DFT results

Ir2NdB2 (Fddd, #70) by DFT-PBE → cell volume 607.6 Å³, number of atoms in the cell 40, volume per atom 15.19 Å³
GaIn3As4 (P3m1, #156) by PET-OMat-S (machine-learned potential) → unit-cell volume (8 atoms) 225.9 Å³
CuNiAs2 (P-3m1, #164) by hybrid DFT (HSE06) → unit cell volume 60.47 Å³, number of formula units Z 1
In2O3 (P-4m2, #115) by DFT (r2SCAN) → unit cell volume (Z = 1) 70.33 Å³
Al5Cu2Ru2Ni (Cm, #8) by hybrid DFT (HSE06) → cell volume (20 atoms) 281.7 Å³
Hf8ZnCd3Ca4O24 (P-1, #2) by DFT (r2SCAN) → unit cell volume 1057 Å³, number of formula units Z 2, volume per atom 13.21 Å³
ScYTe (P4/nmm, #129) by SG4 → volume of the unit cell (6 atoms) 144.9 Å³
Mg2RbAsSe (I-4m2, #119) by DFT-PBE → conventional cell volume (Z = 2) 329.4 Å³
TiTl2O3 (Pnma, #62) by r²SCAN+U → unit cell volume 466.8 Å³, number of atoms in the cell 24, volume per atom 19.45 Å³
Sn4Sr2SbAs3 (Cm, #8) by DFT (r2SCAN) → unit-cell volume 584.6 Å³, number of formula units Z 2, volume per atom 29.23 Å³
Ir2Ta (P-1, #2) by DFT (r2SCAN) → unit cell volume (Z = 2) 92.34 Å³, volume per atom 15.39 Å³
ZrHfO4 (Pc, #7) by CHGNet 0.3.0 (machine-learned potential) → cell volume V 138.3 Å³, number of atoms in the cell 12
AsAt3 (R-3, #148) by HSE06+D3(BJ) → unit cell volume (hexagonal axes) 877.9 Å³, number of formula units Z 6
Ga2Zn2Y (I4/mmm, #139) by DFT (LDA) → cell volume (Z = 2) 169.4 Å³
CuCs4O4 (P-421c, #114) by DFT (r2SCAN) → volume of the unit cell 460.8 Å³, number of formula units Z 2
Mo4TiHf3N4 (I4mm, #107) by r²SCAN+D3(BJ)-ATM → unit cell volume 306.3 Å³, number of formula units Z 2, volume per atom 12.76 Å³
4H-Ag (P63/mmc, #194) by MEAM (force field) → unit cell volume 67.59 Å³, number of atoms in the cell 4
antifluorite Mg2Ge by OFR2 → conventional cell volume 251.6 Å³, number of formula units Z 4
Hf2N2Se (P63/mmc, #194) by PET-OMat-S (machine-learned potential) → conventional cell volume (Z = 2) 150.5 Å³, volume per atom 15.05 Å³
CuSc5Se5S3 (Cm, #8) by DFT-PBEsol → unit-cell volume 623.5 Å³, number of formula units Z 2
Pd2Y2Ge3 (Cmcm, #63) by DFT (r2SCAN) → cell volume V 535.6 Å³, number of atoms in the cell 28
VO2Cl (P4/n, #85) by r²SCAN+rVV10 → cell volume V 562.2 Å³, number of formula units Z 8
Al2GaMoNb4 (Fmmm, #69) by DFT (r2SCAN) → unit cell volume 1067 Å³, number of formula units Z 8
SrBa (P63/mmc, #194) by MS-B86bl → cell volume V 253.0 Å³, number of formula units Z 2, volume per atom 63.25 Å³
Ba2PO4I (Pbcm, #57) by DFT (r2SCAN) → unit-cell volume 640.3 Å³, number of atoms in the cell 32, volume per atom 20.01 Å³
W2MgCdO8 (P2, #3) by SevenNet-0 (machine-learned potential) → cell volume V 149.0 Å³, number of formula units Z 1
Ba3Hf3AsP5 (Cm) by hybrid DFT (HSE06) → cell volume V (24 atoms) 595.7 Å³
Na3CoC2O6Cl (Fd-3, #203) by r²SCAN+U → unit cell volume 2739 Å³, number of atoms in the cell 208
CoS2 (Pa-3) by DFT (r2SCAN) → unit cell volume 169.0 Å³, number of atoms in the cell 12
Sc4Hf2Zr (Immm) by DFT (r2SCAN) → unit cell volume 331.8 Å³, number of formula units Z 2
UO3H3Cl (R3m, #160) by r²SCAN+rVV10 → conventional cell volume (hexagonal axes, Z = 3) 276.5 Å³, volume per atom 11.52 Å³
Ti3Sn (Cmcm) by OFR2 → conventional cell volume (16 atoms) 280.2 Å³, volume per atom 17.51 Å³